DFT results

* Nb2NiGe2 (C2/m): r²SCAN mean interband ε2 from 800 to 2500 nm 39
* Be4CdSnS6 (P2/m): GGA-PBEsol lowest optical phonon at the zone centre (negative if imaginary) -207.3 cm⁻¹
* Ti3CrB4 (Pmmm): r²SCAN (remark: metallic, and in good metals electrons carry most of the heat) bulk over shear modulus 1.06, longitudinal sound speed 9.92 km/s, transverse sound speed 6.41 km/s, mean sound speed 7.03 km/s, Debye temperature 971 K, minimum lattice thermal conductivity 2.7 W/(m K)
* BaZrF6 (P21/c), neutral Zr vacancy, Zr-rich: r²SCAN change of net moment 0.0 μB
* AcIrBeN (P4/nmm): r²SCAN field gradient's asymmetry (Ac) 0.00, field gradient Vzz (Be) -0.83 ×10²¹ V/m², field gradient's asymmetry (Be) 0.00, quadrupole coupling size (Be) 1.06 MHz, highest NQR line (Be) 0.530 MHz
* Nd2WO6 (I41/acd), (114) surface: r²SCAN surface energy 0.83 J/m2
* PtCr2O6 (Pnnm): r2SCAN+U mean phonon frequency (Pt) 203 cm-1, mean phonon frequency (Cr) 308 cm-1, mean phonon frequency (O) 482 cm-1
* Ti2GeSi3 (Pmma): r²SCAN volume 14.7 Å³/atom